First-principles data

* Sc6CuTeSe (space group P-62c, hexagonal): PBEsol unit-cell volume 363.3 Å³, number of atoms in the cell 18, volume per atom 20.18 Å³